Computed values

1. Ca2Rh in C2/m: DFT-r2SCAN (remark: metallic, and in good metals electrons carry most of the heat) bulk over shear modulus 2.24, longitudinal sound speed 3.95 km/s, transverse sound speed 2.09 km/s, mean sound speed 2.34 km/s, Debye temperature 233 K, minimum lattice thermal conductivity 0.51 W/(m K)
2. MgRhBi in F-43m: DFT-r2SCAN (remark: metallic, and in good metals electrons carry most of the heat) bulk over shear modulus 2.94, longitudinal sound speed 3.92 km/s, transverse sound speed 1.89 km/s, mean sound speed 2.13 km/s, Debye temperature 228 K, minimum lattice thermal conductivity 0.56 W/(m K)
3. La4Te2SeS in P2/m: r2SCAN+rVV10 (remark: metallic, and in good metals electrons carry most of the heat) bulk over shear modulus 2.07, longitudinal sound speed 4.21 km/s, transverse sound speed 2.28 km/s, mean sound speed 2.55 km/s, Debye temperature 244 K, minimum lattice thermal conductivity 0.50 W/(m K)
4. Sc2Zn15Ga2 in R-3m: DFT-r2SCAN (remark: metallic, and in good metals electrons carry most of the heat) bulk over shear modulus 1.60, longitudinal sound speed 4.98 km/s, transverse sound speed 2.91 km/s, mean sound speed 3.23 km/s, Debye temperature 388 K, minimum lattice thermal conductivity 0.98 W/(m K)
5. Ca3MgPd3 in Cmcm: DFT-r2SCAN (remark: metallic, and in good metals electrons carry most of the heat) bulk over shear modulus 2.33, longitudinal sound speed 4.30 km/s, transverse sound speed 2.25 km/s, mean sound speed 2.51 km/s, Debye temperature 263 K, minimum lattice thermal conductivity 0.61 W/(m K)
6. Y3Ru2Al9 in Immm: DFT-r2SCAN (remark: metallic, and in good metals electrons carry most of the heat) bulk over shear modulus 1.45, longitudinal sound speed 6.60 km/s, transverse sound speed 3.96 km/s, mean sound speed 4.38 km/s, Debye temperature 495 K, minimum lattice thermal conductivity 1.2 W/(m K)
7. KDy(SO4)2·H2O in P21/c: DFT-r2SCAN bulk over shear modulus 1.96, longitudinal sound speed 4.37 km/s, transverse sound speed 2.41 km/s, mean sound speed 2.68 km/s, Debye temperature 345 K, minimum lattice thermal conductivity 0.95 W/(m K)
8. La3AuC in C2/m: DFT-r2SCAN bulk over shear modulus 2.70, longitudinal sound speed 3.10 km/s, transverse sound speed 1.54 km/s, mean sound speed 1.73 km/s, Debye temperature 171 K, minimum lattice thermal conductivity 0.38 W/(m K)
9. Y7Ni2S2 in Imm2: DFT-r2SCAN (remark: metallic, and in good metals electrons carry most of the heat) bulk over shear modulus 1.82, longitudinal sound speed 4.57 km/s, transverse sound speed 2.57 km/s, mean sound speed 2.86 km/s, Debye temperature 296 K, minimum lattice thermal conductivity 0.65 W/(m K)
10. La2NiGa6 in Fm-3m: DFT-r2SCAN (remark: metallic, and in good metals electrons carry most of the heat) bulk over shear modulus 1.94, longitudinal sound speed 4.41 km/s, transverse sound speed 2.44 km/s, mean sound speed 2.72 km/s, Debye temperature 300 K, minimum lattice thermal conductivity 0.71 W/(m K)
11. Tb12Os5C15 in P-62m: DFT-r2SCAN (remark: metallic, and in good metals electrons carry most of the heat) bulk over shear modulus 1.86, longitudinal sound speed 4.67 km/s, transverse sound speed 2.61 km/s, mean sound speed 2.91 km/s, Debye temperature 344 K, minimum lattice thermal conductivity 0.87 W/(m K)
12. Ba2SnTe2S2 in P21/m: r2SCAN+rVV10 bulk over shear modulus 1.91, longitudinal sound speed 3.19 km/s, transverse sound speed 1.77 km/s, mean sound speed 1.98 km/s, Debye temperature 183 K, minimum lattice thermal conductivity 0.36 W/(m K)
13. In3CrF6 in R-3: r2SCAN+U bulk over shear modulus 2.84, longitudinal sound speed 2.68 km/s, transverse sound speed 1.31 km/s, mean sound speed 1.47 km/s, Debye temperature 172 K, minimum lattice thermal conductivity 0.46 W/(m K)
14. Mg5Ga in Amm2: DFT-r2SCAN (remark: metallic, and in good metals electrons carry most of the heat) bulk over shear modulus 2.64, longitudinal sound speed 5.10 km/s, transverse sound speed 2.56 km/s, mean sound speed 2.87 km/s, Debye temperature 309 K, minimum lattice thermal conductivity 0.74 W/(m K)
15. Hf2GaGe in P2_1/m: DFT-r2SCAN (remark: metallic, and in good metals electrons carry most of the heat) bulk over shear modulus 1.70, longitudinal sound speed 4.66 km/s, transverse sound speed 2.67 km/s, mean sound speed 2.97 km/s, Debye temperature 336 K, minimum lattice thermal conductivity 0.80 W/(m K)
16. NbCu2Zn in P4/mmm: DFT-r2SCAN (remark: metallic, and in good metals electrons carry most of the heat) bulk over shear modulus 3.02, longitudinal sound speed 5.02 km/s, transverse sound speed 2.41 km/s, mean sound speed 2.71 km/s, Debye temperature 338 K, minimum lattice thermal conductivity 0.96 W/(m K)
17. Na3H5Se4O16 in P-1: DFT-r2SCAN bulk over shear modulus 1.60, longitudinal sound speed 3.84 km/s, transverse sound speed 2.24 km/s, mean sound speed 2.49 km/s, Debye temperature 319 K, minimum lattice thermal conductivity 0.86 W/(m K)
18. Hf5GaSn3 in P6_3/mcm: DFT-r2SCAN (remark: metallic, and in good metals electrons carry most of the heat) bulk over shear modulus 1.59, longitudinal sound speed 4.40 km/s, transverse sound speed 2.57 km/s, mean sound speed 2.86 km/s, Debye temperature 310 K, minimum lattice thermal conductivity 0.71 W/(m K)
19. BaSr2Ge3O9 in P-1: DFT-r2SCAN bulk over shear modulus 1.97, longitudinal sound speed 4.90 km/s, transverse sound speed 2.69 km/s, mean sound speed 3.00 km/s, Debye temperature 358 K, minimum lattice thermal conductivity 0.92 W/(m K)
20. CaNi3P2 in C2/m: DFT-r2SCAN (remark: metallic, and in good metals electrons carry most of the heat) bulk over shear modulus 1.82, longitudinal sound speed 6.37 km/s, transverse sound speed 3.59 km/s, mean sound speed 3.99 km/s, Debye temperature 497 K, minimum lattice thermal conductivity 1.3 W/(m K)
21. Ba3Bi2Se6 in C2/m: r2SCAN+rVV10 bulk over shear modulus 2.45, longitudinal sound speed 3.30 km/s, transverse sound speed 1.70 km/s, mean sound speed 1.90 km/s, Debye temperature 177 K, minimum lattice thermal conductivity 0.36 W/(m K)
22. Ta5Nb7 in Cmmm: DFT-r2SCAN (remark: metallic, and in good metals electrons carry most of the heat) bulk over shear modulus 4.44, longitudinal sound speed 4.51 km/s, transverse sound speed 1.88 km/s, mean sound speed 2.12 km/s, Debye temperature 241 K, minimum lattice thermal conductivity 0.67 W/(m K)
23. Mg6ZnIn2 in P-62m: DFT-r2SCAN (remark: metallic, and in good metals electrons carry most of the heat) bulk over shear modulus 2.70, longitudinal sound speed 4.32 km/s, transverse sound speed 2.15 km/s, mean sound speed 2.41 km/s, Debye temperature 259 K, minimum lattice thermal conductivity 0.62 W/(m K)
24. NdMo2SbO9 in C2/c: DFT-r2SCAN bulk over shear modulus 1.89, longitudinal sound speed 4.15 km/s, transverse sound speed 2.31 km/s, mean sound speed 2.57 km/s, Debye temperature 301 K, minimum lattice thermal conductivity 0.75 W/(m K)
25. Ag2Cu2TiS4 in I-42m: DFT-r2SCAN bulk over shear modulus 2.87, longitudinal sound speed 4.42 km/s, transverse sound speed 2.15 km/s, mean sound speed 2.42 km/s, Debye temperature 266 K, minimum lattice thermal conductivity 0.66 W/(m K)
26. Ba2LaBiO6 in P21/c: DFT-r2SCAN bulk over shear modulus 2.39, longitudinal sound speed 5.06 km/s, transverse sound speed 2.62 km/s, mean sound speed 2.94 km/s, Debye temperature 340 K, minimum lattice thermal conductivity 0.87 W/(m K)
27. Sr2MnN3 in P-1: DFT-r2SCAN bulk over shear modulus 1.90, longitudinal sound speed 5.74 km/s, transverse sound speed 3.19 km/s, mean sound speed 3.55 km/s, Debye temperature 425 K, minimum lattice thermal conductivity 1.1 W/(m K)
28. La4PdZn3 in P4/mmm: DFT-r2SCAN (remark: metallic, and in good metals electrons carry most of the heat) bulk over shear modulus 2.72, longitudinal sound speed 3.44 km/s, transverse sound speed 1.71 km/s, mean sound speed 1.92 km/s, Debye temperature 193 K, minimum lattice thermal conductivity 0.43 W/(m K)
29. Ti4Co2Pt3 in P-3m1: DFT-r2SCAN (remark: metallic, and in good metals electrons carry most of the heat) bulk over shear modulus 3.30, longitudinal sound speed 4.81 km/s, transverse sound speed 2.24 km/s, mean sound speed 2.52 km/s, Debye temperature 305 K, minimum lattice thermal conductivity 0.86 W/(m K)
30. Dy2Mo2O7 in I4_1/a: r2SCAN+U bulk over shear modulus 2.13, longitudinal sound speed 6.51 km/s, transverse sound speed 3.50 km/s, mean sound speed 3.91 km/s, Debye temperature 503 K, minimum lattice thermal conductivity 1.4 W/(m K)
31. P2S3 in P2_1/c: r2SCAN+rVV10 bulk over shear modulus 1.59, longitudinal sound speed 3.99 km/s, transverse sound speed 2.34 km/s, mean sound speed 2.59 km/s, Debye temperature 273 K, minimum lattice thermal conductivity 0.60 W/(m K)
32. cubic perovskite KCaCl3: r2SCAN+rVV10 bulk over shear modulus 1.98, longitudinal sound speed 4.83 km/s, transverse sound speed 2.65 km/s, mean sound speed 2.96 km/s, Debye temperature 283 K, minimum lattice thermal conductivity 0.58 W/(m K)